Calculated properties

| Compound | Space group | Functional | Result |
|---|---|---|---|
| Pt₂Rh | P3̄m1 | DFT (r2SCAN) | imaginary part of the interband dielectric function at 3 eV 13; imaginary part of the interband dielectric function at 5 eV 4.4 |
| PtIr₂Rh₅ | I4/mmm | DFT (r2SCAN) | imaginary part of the interband dielectric function at 0.5 eV 235; imaginary part of the interband dielectric function at 0.75 eV 89; imaginary part of the interband dielectric function at 1 eV 59; imaginary part of the interband dielectric function at 1.25 eV 49; imaginary part of the interband dielectric function at 1.5 eV 44; imaginary part of the interband dielectric function at 2 eV 32 |
| W₄TiSi₁₀ | I4/mmm | DFT (r2SCAN) | imaginary part of the interband dielectric function at 0.5 eV 17; imaginary part of the interband dielectric function at 0.75 eV 19; imaginary part of the interband dielectric function at 1 eV 17; imaginary part of the interband dielectric function at 1.25 eV 15; imaginary part of the interband dielectric function at 1.5 eV 12; imaginary part of the interband dielectric function at 2 eV 13 |
| SrLaIn | P3m1 | DFT (r2SCAN) | imaginary part of the interband dielectric function at 3 eV 8.4; imaginary part of the interband dielectric function at 5 eV 4.0 |
| CuIrCa₃ | Pmmn | DFT (r2SCAN) | imaginary part of the interband dielectric function at 0.5 eV 52; imaginary part of the interband dielectric function at 0.75 eV 41; imaginary part of the interband dielectric function at 1 eV 29; imaginary part of the interband dielectric function at 1.25 eV 18; imaginary part of the interband dielectric function at 1.5 eV 14; imaginary part of the interband dielectric function at 2 eV 12 |
| SnZr₂Th | Cmcm | DFT (r2SCAN) | imaginary part of the interband dielectric function at 0.5 eV 48; imaginary part of the interband dielectric function at 0.75 eV 35; imaginary part of the interband dielectric function at 1 eV 37; imaginary part of the interband dielectric function at 1.25 eV 31; imaginary part of the interband dielectric function at 1.5 eV 26; imaginary part of the interband dielectric function at 2 eV 22 |
| WY₃B₇ | Cmcm | DFT (r2SCAN) | imaginary part of the interband dielectric function at 3 eV 11; imaginary part of the interband dielectric function at 5 eV 9.5 |
| Cu3Au-type Ir₃Sc | - | DFT (r2SCAN) | imaginary part of the interband dielectric function at 0.5 eV 46; imaginary part of the interband dielectric function at 0.75 eV 54; imaginary part of the interband dielectric function at 1 eV 71; imaginary part of the interband dielectric function at 1.25 eV 68; imaginary part of the interband dielectric function at 1.5 eV 32; imaginary part of the interband dielectric function at 2 eV 30 |
| In₂RhRuLa₆ | R3̄ | DFT (r2SCAN) | imaginary part of the interband dielectric function at 0.5 eV 65; imaginary part of the interband dielectric function at 0.75 eV 54; imaginary part of the interband dielectric function at 1 eV 39; imaginary part of the interband dielectric function at 1.25 eV 29; imaginary part of the interband dielectric function at 1.5 eV 27; imaginary part of the interband dielectric function at 2 eV 22 |
| In₂Pt₂Sr | I4/mmm | DFT (r2SCAN) | imaginary part of the interband dielectric function at 3 eV 8.5; imaginary part of the interband dielectric function at 5 eV 4.9 |
| Ni₇Sc₃B₂ | P6₃/mmc | DFT (r2SCAN) | imaginary part of the interband dielectric function at 3 eV 12; imaginary part of the interband dielectric function at 5 eV 7.2 |
| CuPt₂Mo | P4/mmm | DFT (r2SCAN) | imaginary part of the interband dielectric function at 0.5 eV 63; imaginary part of the interband dielectric function at 0.75 eV 48; imaginary part of the interband dielectric function at 1 eV 46; imaginary part of the interband dielectric function at 1.25 eV 44; imaginary part of the interband dielectric function at 1.5 eV 43; imaginary part of the interband dielectric function at 2 eV 28 |
| AgCu₇ | Cmmm | DFT (r2SCAN) | imaginary part of the interband dielectric function at 0.5 eV 6.4; imaginary part of the interband dielectric function at 0.75 eV 1.9; imaginary part of the interband dielectric function at 1 eV 0.84; imaginary part of the interband dielectric function at 1.25 eV 0.43; imaginary part of the interband dielectric function at 1.5 eV 0.29; imaginary part of the interband dielectric function at 2 eV 6.9 |
| Nb₄GeC₂S | P6̄m2 | DFT (r2SCAN) | imaginary part of the interband dielectric function at 0.5 eV 52; imaginary part of the interband dielectric function at 0.75 eV 44; imaginary part of the interband dielectric function at 1 eV 39; imaginary part of the interband dielectric function at 1.25 eV 49; imaginary part of the interband dielectric function at 1.5 eV 38; imaginary part of the interband dielectric function at 2 eV 19 |
| FeCuO | P4/nmm | DFT (r2SCAN) | imaginary part of the interband dielectric function at 3 eV 8.8; imaginary part of the interband dielectric function at 5 eV 5.4 |
| Zn₂PtCaSi | Imm2 | DFT (r2SCAN) | imaginary part of the interband dielectric function at 3 eV 6.9; imaginary part of the interband dielectric function at 5 eV 6.6 |
| LaCa₅ | P4/mmm | DFT (r2SCAN) | imaginary part of the interband dielectric function at 3 eV 2.6; imaginary part of the interband dielectric function at 5 eV 2.2 |
| Zn₂PtLa₈ | C2/m | DFT (r2SCAN) | imaginary part of the interband dielectric function at 0.5 eV 82; imaginary part of the interband dielectric function at 0.75 eV 65; imaginary part of the interband dielectric function at 1 eV 51; imaginary part of the interband dielectric function at 1.25 eV 43; imaginary part of the interband dielectric function at 1.5 eV 37; imaginary part of the interband dielectric function at 2 eV 23 |
| Sn₂Au₂CaBa | P3̄m1 | DFT (r2SCAN) | imaginary part of the interband dielectric function at 0.5 eV 14; imaginary part of the interband dielectric function at 0.75 eV 15; imaginary part of the interband dielectric function at 1 eV 20; imaginary part of the interband dielectric function at 1.25 eV 20; imaginary part of the interband dielectric function at 1.5 eV 12; imaginary part of the interband dielectric function at 2 eV 18 |
| Ti₄PTe₅ | C2/m | DFT (r2SCAN) | imaginary part of the interband dielectric function at 3 eV 13; imaginary part of the interband dielectric function at 5 eV 7.3 |
| ZnRu₂La₂ | C2/c | DFT (r2SCAN) | imaginary part of the interband dielectric function at 0.5 eV 61; imaginary part of the interband dielectric function at 0.75 eV 38; imaginary part of the interband dielectric function at 1 eV 31; imaginary part of the interband dielectric function at 1.25 eV 32; imaginary part of the interband dielectric function at 1.5 eV 33; imaginary part of the interband dielectric function at 2 eV 24 |
| In₃Te | Imm2 | r²SCAN+rVV10 | imaginary part of the interband dielectric function at 0.5 eV 16; imaginary part of the interband dielectric function at 0.75 eV 28; imaginary part of the interband dielectric function at 1 eV 31; imaginary part of the interband dielectric function at 1.25 eV 26; imaginary part of the interband dielectric function at 1.5 eV 32; imaginary part of the interband dielectric function at 2 eV 44 |
| Zr₅HfC₅ | C2/m | DFT (r2SCAN) | imaginary part of the interband dielectric function at 3 eV 11; imaginary part of the interband dielectric function at 5 eV 9.2 |
| CoFe₃ | P4/nmm | DFT (r2SCAN) | imaginary part of the interband dielectric function at 0.5 eV 25; imaginary part of the interband dielectric function at 0.75 eV 19; imaginary part of the interband dielectric function at 1 eV 21; imaginary part of the interband dielectric function at 1.25 eV 23; imaginary part of the interband dielectric function at 1.5 eV 21; imaginary part of the interband dielectric function at 2 eV 17 |